Simulation summary

Fe2PtGa3 (space group #123); PBEsol+DMFT; electronic heat capacity coefficient γ: 16.842 mJ/(mol K²)